[r2SCAN+rVV10] HgZn2O3 (mercury zinc oxide) (C2/c, #15): density = 7.68 g/cc, signed distance to the hull of all other phases (positive above) = 48 meV/atom, E_coh = 3.32 eV atom⁻¹
[r2SCAN+rVV10] Tl2NbOCl5 (I4mm, #107): E_hull = 29 meV/atom, E_coh = 3.96 eV atom⁻¹, density = 5.07 g/cc, heat of formation with spin-orbit effects included = -1.591 eV atom⁻¹
[r2SCAN+rVV10] RbYTe2 (rubidium yttrium telluride) (P63/mmc, #194) (remark: without LO-TO splitting): highest optical phonon frequency at Γ = 195 1/cm
[PET-OMAD-S (machine-learned potential)] Rb2NaIrBr6 (P-3m1): heat of formation = -1.25 eV atom⁻¹
[DFT (LDA)] TiCu3S4 (titanium copper sulfide) (P-43m, #215), point defect Se_S, 1 of 16 replaced: DOS within ~0.4 eV of EF = 0.706 states/eV per atom
[SevenNet-0 (machine-learned potential)] LiBa2AgP2 (lithium barium silver phosphide) (P-6m2, #187): bulk elastic modulus = 48 GPa
[DFT (r2SCAN)] Lu5Ge3C (P63/mcm, #193): reflectance dip wavelength = 630 nm, dip reflectivity R_dip = 40 %
[hybrid DFT (HSE06)] Ca3Bi2O (calcium bismuth oxide) (Cmcm, #63): calculated E_gap with SO coupling = 0.00 eV